r2SCAN gives monoclinic Zr3O3N2 in Cm a cv at 298 K of 0.429 J g⁻¹ K⁻¹.
r2SCAN gives rhombohedral Ti3NbC2 in R-3m a surface energy γ of the lowest-energy face in its most stable termination at the carbon-rich limit of 1.98 J m⁻² and a work function Φ for the most stable facet and termination at the C-rich limit of 4.59 eV.
r2SCAN + SOC predicts that cubic CoIr7 in Fm-3m has a spin contribution to the magnetization of 0.38 T.
r2SCAN+rVV10 with HSE06 band edges predicts that an I-for-Te substitution (ITe) in trigonal YCuTe2 in P3m1 (site 1b at 1/3 2/3 0.75, in the growth that favours it most) has a defect formation energy at the valence band maximum (q = +1) of 0.46 eV and a defect formation energy at the valence band maximum (q = 0) of 1.56 eV.
r2SCAN+rVV10 and HSE06 predicts that monoclinic MnC6N2H4Br2 in P21 (remark: signs depend on the cell's orientation) has a piezoelectric constant e14 of 0.01 C/m2, a piezoelectric constant e16 of 0.04 C/m2, a piezoelectric constant e21 of 0.02 C/m2, a piezoelectric constant e22 of 0.05 C/m2, a piezoelectric constant e23 of 0.06 C/m2 and a piezoelectric constant e25 of 0.02 C/m2.
r2SCAN+rVV10 gives triclinic C5H11O6P in P-1 a Pugh's ratio B/G of 2.43, a longitudinal speed of sound of 3.53 km/s, a transverse speed of sound of 1.82 km/s, a mean sound velocity vm of 2.04 km/s, a Debye temperature of 296 K and a minimum lattice thermal conductivity κ_min of 0.95 W m-1 K-1.
r2SCAN+rVV10 gives a tetragonal MnO2(100)/cubic RbF(100) junction a work of separation W_sep of 0.23 J m⁻², a shortest film–substrate distance of 3.27 Å and an interface dipole potential of 0.90 eV.
r2SCAN predicts that CuAl2-type Mn2B has a cohesive energy of 4.49 eV per atom.
PBEsol on HSE06 bands gives n-type conduction in cubic Zn8TeSe7 in F-43m a drift mobility at 300 K of 750 cm²/(V s), a μw (300 K) of 38 cm²/(V s), a carrier diffusion coefficient at 300 K of 19 cm²/s, a momentum scattering time (300 K) of 62 fs, a percentage of resistivity due to acoustic-phonon scattering, rounded to the nearest 5 percent of 0.00 and a transport effective mass at 300 K of 0.14 m_e.
HSE06 gives the trigonal HgZn2S2Se(11-20) surface in P3m1 (7.9 Å film) a surface electron affinity of 3.98 eV.
LDA predicts that hexagonal NiCu in P-6m2 (on the lattice of PdCu) has a near-Fermi-level density of states (DOS, window half-width ≈ 0.2 eV) of 1.347 states/eV per atom, a ⟨vF⟩ of 2.280 10⁵ m/s, a spin polarization near the Fermi level of -36.26 % and a highest spin moment of any atom of 0.207 Bohr magnetons.
r2SCAN predicts that monoclinic Ca2PdAs in P21/m has a Ca 3d partial density of states at the Fermi level per eV per Ca atom of 0.37, a Pd 4d partial density of states at the Fermi level per eV per Pd atom of 0.20, an As 4s partial density of states at the Fermi level per eV per As atom of 0.035 and an As 4p partial density of states at the Fermi level per eV per As atom of 0.60.